r²SCAN predicts that orthorhombic HgAsP (Pna2_1, no. 33) has a density of 6.75 g/cm³ and an atomization energy per atom of 2.22 eV/atom.
HSE06 predicts that monoclinic LaPN2 (C2/c, no. 15) has a calculated minimum direct band gap of 2.58 eV.
r²SCAN predicts that MnAu5Sb (P4/mmm) has a magnitude of the Sb quadrupole coupling constant of 116 MHz and a highest Sb NQR frequency of 34.9 MHz.
r²SCAN gives hexagonal AcRh3Sn2 (P6/mmm, no. 191) a real part of the dielectric constant at a wavelength of 633 nm of -6.2 and an imaginary part of the dielectric function at 633 nm of 19.
r2SCAN-L predicts that tetragonal PtS has a lattice constant a of 3.519 Å and a unit-cell edge length c of 6.150 Å. Measurements on it find a = 3.48, c = 6.11 Å (tetragonal, X-ray diffraction).
r2SCAN with HSE06 band edges predicts that a missing Sr atom (VSr) in tetragonal Sr2InTaO6 (I4/m, no. 87) (under the most favorable growth conditions for the defect) (remark: The perfect crystal gains by a distortion that a defect or a carrier set off in another calculation, so it is probably unstable at 0 K, and these numbers are for the undistorted form) has a formation energy with the Fermi level at midgap of 0.03 eV.
r²SCAN gives a Sb-for-Ge substitution (SbGe) in β-MoGe2 (1/18 substitution) a lattice constant a of 3.336 Å, a unit-cell edge length c of 8.266 Å, an average of the 10 shortest interatomic distances from the doping site of 2.783 Å and a volume change per atom of 1.947 %.
r²SCAN gives orthorhombic Mg4ZnSe5 (Cmc2_1, no. 36) a net magnetization of 0.0 μB per atom.
r²SCAN gives Y4In5Ga2 (P2/m) an incompressibility of 60 GPa.
r²SCAN predicts that monoclinic FeGeP6 (C2/m, no. 12) has a shortest P–P bond length of 2.19 Å, a Fe–P nearest-neighbor distance of 2.21 Å and a Ge–P nearest-neighbor distance of 2.43 Å.
r2SCAN with the coupling to phonons predicts that trigonal CuNb2BSe2 (P3m1, no. 156) (spin-orbit: if heavy) has a r2SCAN electronic specific heat coefficient γ, including any spin-orbit correction of 2.89 mJ/(mol K²).
r²SCAN predicts that Ba2BiIrO6 (Fm-3m) has a ratio of absorption cross-section to particle volume for a small sphere suspended in water at wavelengths of 400 to 700 nm of 4.3 μm²/μm³ and a ratio of absorption cross-section to particle volume for a small sphere suspended in water at wavelengths of 700 to 1350 nm of 1.0 μm²/μm³.